Q: What does HSE06 hybrid DFT give for Cl_O in Sr(OH)2 (space group Pnma)?
A: The E(+/−) - E_VBM is 4.33 eV and the E_CBM - E(+/−) is 1.59 eV.

Task: estimate the HSE06 hybrid DFT result for O_i in BaBi2O4 (space group C2/m) (remark: further charges may be stable).
Answer: E(0/−) - E_VBM 2.06 eV, E_CBM - E(0/−) 1.66 eV, E(−/2−) - E_VBM 2.12 eV and E_CBM - E(−/2−) 1.60 eV

Task: estimate the r2SCAN+rVV10 with HSE06 band edges result for Nd_Cd in MgCd3Te4 (space group P-43m) (remark: 4f levels left out).
Answer: E(+/0) - E_VBM 1.98 eV and E_CBM - E(+/0) 0.02 eV

Task: estimate the r2SCAN+rVV10 with HSE06 band edges result for V_In in orthorhombic LiInSe2 (remark: further charges may be stable).
Answer: E(2−/3−) - E_VBM 2.33 eV and E_CBM - E(2−/3−) 0.32 eV

Task: estimate the r2SCAN meta-GGA result for a Sc_Al-C_N pair in AlN (remark: C_N–Sc_Al(+4) may not be converged).
Answer: E(4+/3+) - E_VBM -0.26 eV

Task: estimate the HSE06 hybrid DFT result for O_i in BiAsO4 (space group P21/c).
Answer: E(2+/0) - E_VBM 1.12 eV, E_CBM - E(2+/0) 3.70 eV, E(0/2−) - E_VBM 2.20 eV and E_CBM - E(0/2−) 2.61 eV

Task: estimate the r2SCAN+rVV10 with HSE06 band edges result for V_S in Hf2TeS6 (space group C2/m) (4i site at (0.49, 0, 0.74)).
Answer: E(2+/0) - E_VBM 0.62 eV, E_CBM - E(2+/0) 1.13 eV, E(0/−) - E_VBM 1.34 eV, E_CBM - E(0/−) 0.42 eV, E(−/2−) - E_VBM 1.40 eV and E_CBM - E(−/2−) 0.35 eV

Task: estimate the HSE06 hybrid DFT result for Cr on Ti's site in Sr2Ti3O8 (space group C2/m) (site 4h at 0 0.27 0.5).
Answer: E(2+/+) - E_VBM 0.97 eV, E_CBM - E(2+/+) 3.52 eV, E(+/0) - E_VBM 1.67 eV, E_CBM - E(+/0) 2.82 eV, E(0/−) - E_VBM 1.96 eV and E_CBM - E(0/−) 2.53 eV